Computed values

Compound, Symmetry, Theory, Longest Si–neighbour distance in the first coordination sphere [Å]
MnFe14Si, Cmmm, DFT (PBEsol), 2.413